Computed values

Formula; Space group; Case; Functional; Remark; E_surf [J m-2]
Nb2Y5O12; C2/m; (310) slab; r²SCAN; -; 1.2
Rh3Bi2S2; C2/m; (001) surface; r²SCAN+rVV10; -; 0.4
BaAlGe; P-6m2; (0001) surface, ending in half a plane of Ba over AlGe; r²SCAN; -; 0.9
211 MAX phase AlTa2C; -; (10-10) slab, 10.6 Å film; PET-OMat-S (machine-learned potential); -; 2.8
ZrUC2; R-3m; (10-17) slab; LDA; -; 2.4
Fe3Sc2Si; P6_3/mmc; (10-11) slab; r²SCAN; -; 2.1
ReW; P4/nmm; (211) slab; GGA-PBEsol; -; 3.7
AgCoY4; C2/c; (100) slab, 12.2 Å film; GGA-PBEsol; -; 1.2
PbCaSr; Pnma; (100) slab; r²SCAN; -; 0.6
ZrHf2C2; C2/m; (010) slab; r²SCAN; -; 2.7
AlBeTa4; P4/mcc; (102) slab; r²SCAN; -; 3.0
Zn4Mg8Pr; I4/mmm; (100) slab; r²SCAN; -; 0.9
Rh2CoFe4Mn; P4/nmm; (100) slab; r²SCAN; -; 2.3
ScSbTe2I2; C2/m; (201) slab; r²SCAN+D4; -; 0.1
MnCr2V; F-43m; (110) slab, 4.0 Å film; rMS-RPBEl; doubtful: it includes the strain energy of another functional's geometry; 2.4
Pt3Ir; Pm-3m; (311) slab, 11.7 Å film; HSE; doubtful: it includes the strain energy of another functional's geometry; 2.1